Computed values

formula & space group & case & experiment & theory & remark & magnetic moment per atom [μB per atom] \\
\hline
Gd(NH3)Br3 & P-1 & - & - & r2SCAN+rVV10 & - & 0.00 \\
Hf6MnSb2 & P-62m & - & - & DFT (r2SCAN) & - & 0.00 \\
MoO2 & I41/a & - & - & DFT (r2SCAN) & - & 0.00 \\
C6H6CrN4S2 & P212121 & - & - & r2SCAN+rVV10 & - & 0.00 \\
C16H20Cl2CuN4O10 & P-1 & - & - & r2SCAN+rVV10 & - & 0.02 \\
Pd4Pt3In & C2/m & - & - & DFT (r2SCAN) & - & 0.00 \\
D023 MnPd3 & I4/mmm & -4.5% biaxial strain in the (001) plane & - & DFT (r2SCAN) & - & 1.20 \\
ordered Mn3Si1.5Ge0.5 & R3m & pressure: 3 GPa & - & DFT (r2SCAN) & - & 1.05 \\
La3Mg7Zn4 & C2/m & - & - & DFT (r2SCAN) & - & 0.04 \\
Hf2TiN & Immm & - & - & DFT-PBEsol & - & 0.00 \\
CuIn2SeS3 & P1 & - & - & DFT (r2SCAN) & - & 0.13 \\
LiCrGe2O6 & R-3 & - & - & r2SCAN+U & - & 0.00 \\
TlAg2NiF8 & P2/m & - & - & r2SCAN+U & - & 0.00 \\
Tm2S3 & P-62m & - & - & DFT (r2SCAN) & 4f moments left out & 0.00 \\
Ag2HfF7 & C2/c & - & - & DFT (r2SCAN) & - & 0.10 \\
C15 PuIr2 & - & - & - & DFT (r2SCAN) & - & 0.00 \\
Ni3Pd4 & C2/m & - & - & DFT (r2SCAN) & - & 0.56 \\
IrNiO4 & P2/c & (001) surface, 5.0 Å film & - & DFT (r2SCAN) & - & 0.17 \\
WSb3C8N8H20F24 & P1 & - & - & r2SCAN+rVV10 & the magnetic order is undecided & 0.02 \\
TlMnAsI6 & P312 & - & - & r2SCAN+U+rVV10 & - & 0.00 \\
ScMn2B6 & Immm & - & - & DFT-PBEsol & - & 0.11 \\
CaMnFeSi2 & I-4m2 & - & - & DFT (r2SCAN) & - & 0.00 \\
GeTaWS7 & Pm & - & - & r2SCAN+rVV10 & - & 0.00 \\
Cr8PaTiSn7As7O48 & P1 & - & - & r2SCAN+U & the magnetic order is undecided & 0.00 \\
PbMoF6 & Fm-3m & - & - & DFT (r2SCAN) & - & 0.25 \\
Pt4Au5P & C2/m & - & - & DFT (r2SCAN) & - & 0.00 \\
tetragonal Fe2B & I4/mcm & - & saturation moment per atom 1.27 μB (0 K, absolute saturation) & AM05 & - & 1.06 \\
Cu3PSe2S2 & Pc & - & - & DFT (r2SCAN) & - & 0.00 \\
YTi2O5 & Pmmn & - & - & DFT (r2SCAN) & - & 0.00 \\
CoVWN4 & I-4 & - & - & DFT (r2SCAN) & - & 0.29 \\
Cu11Zn3GeS15 & Cm & - & - & DFT (r2SCAN) & - & 0.00 \\
CrPN3 & Amm2 & - & - & DFT (r2SCAN) & - & 0.00 \\